First-principles data

When Ca₂(SO₄)₂·H₂O (space group P3₁) is calculated with r²SCAN with spin–orbit coupling, the valence-band spin-splitting energy is 0.00 meV and the spin splitting ΔCB is 0.00 meV.

We ran DFT-r2SCAN on Y₂MnSn₂ (space group C2/m) and found that its Y 4d orbital occupancy per atom is 2.1, its centroid of the occupied Y 4d PDOS (EF = 0) is -2.03 eV, its Mn 3d orbital occupancy per atom is 5.5, its centroid of the occupied Mn 3d PDOS (EF = 0) is -3.36 eV, its Sn 5s orbital occupancy per atom is 1.4 and its centroid of the occupied Sn 5s PDOS (EF = 0) is -7.97 eV.

We ran DFT-PBEsol on CaMgTl2 (space group Fm-3m) and found that its formation energy is -0.34 eV atom⁻¹.

We ran r²SCAN+rVV10 on glassy lanthanum silicon oxide (La₀.₈₁Si₀.₁₉O₁.₅₉₅) (remark: a learned potential made the glass) and found that its dens. is 5.778 g/cm³, its Young's modulus of elasticity is 77.638 GPa, its average cation coordination number is 6.241, its mean bond length ⟨d⟩ is 2.382 Å and its E_form is -3.604 eV atom⁻¹.

We ran r²SCAN+rVV10 on the (11-20) surface of Cd4TeSe3 (space group R3m) (ending in Cd4TeSe3 over Cd4TeSe3, from the bulk band edges) and found that its surface ionization potential is 5.42 eV.

We ran DFT-PBEsol on Au₂InSeS₂ (space group Cc) and found that its calculated Eg is 0.00 eV.

When Ti2Ni2Al (space group P42/mnm) is calculated with DFT-r2SCAN, the σ_abs/V for a small spherical nanoparticle in water at λ = 400–700 nm is 13 μm²/μm³ and the σ_abs/V for a small spherical nanoparticle in water at λ = 700–1350 nm is 3.9 μm²/μm³.

When Ba₃GeS₅ (space group Pnma) is calculated with r²SCAN+rVV10 and r²SCAN, the Fröhlich coupling constant α for electrons is 2.86, the binding energy of the electron polaron is 80 meV, the polaron effective mass m*p (electron) is 1.7 m₀, the Fröhlich electron-phonon coupling parameter for holes is 3.77 and the Eb (hole polaron) is 108 meV.

We ran r²SCAN+rVV10 shifted to the HSE06 gap on C₃₄H₃₅N₃O₂ (space group P1) and found that its refractive index extrapolated to infinite wavelength is 1.78, its high-frequency dielectric constant is 3.18, its index of refraction at 589 nm is 1.84, its double refraction at long wavelengths is 0.327, its birefringence at a wavelength of 589 nm is 0.390 and its V-number is 18.

We ran DFT-r2SCAN on TiSn₂O₄ (space group P4₂/mbc) and found that its crystallographic density Dx is 5.37 g/cm³, its energy relative to competing phases is 18 meV/atom and its cohesion energy is 5.40 eV atom⁻¹.

When La₂Rh₄GeAs₃ (space group P4̄m2) is calculated with DFT-r2SCAN, the mean Bader charge on lanthanum atoms is 1.59 e, the mean Bader charge on rhodium atoms is -0.56 e, the mean Bader charge on germanium atoms is 0.10 e and the mean Bader charge on arsenic atoms is -0.35 e.

When the interface of β-Al₀.₂₅Ga₁.₇₅O₃ with β-Ga₂O₃, pseudomorphic on β-AlGaO₃(001) is calculated with a dielectric-dependent hybrid with spin–orbit coupling (remark: this method failed a lab check: barrier for holes), the valence-band offset (β-Al₀.₂₅Ga₁.₇₅O₃ minus β-Ga₂O₃) is 0.002 eV.

We ran r²SCAN with spin–orbit coupling on electron carriers in cubic pyrochlore calcium pyroniobate and found that its (S²σ/τ)_max at T = 300 K is 6.4 ×10¹⁰ W/(m K² s), its (S²σ/τ)_max at T = 600 K is 19 ×10¹⁰ W/(m K² s) and its (S²σ/τ)_max at T = 900 K is 29 ×10¹⁰ W/(m K² s).

We ran DFT-r2SCAN on In2BiTe (space group R-3m) and found that its phonon energy at which the cumulative resistivity at 77 K reaches 50% of its total is 8.5 meV.

When the Zr₃Si₂/InGaAs₂(110) interface is calculated with r²SCAN with HSE06 band edges (remark: this method failed its lab check), the Schottky barrier height for electrons is -0.06 eV and the Schottky barrier height for holes is 0.58 eV.

We ran HSE12s on ZrPtSSe3 (space group Pm) and found that its calculated Eg is 0.73 eV.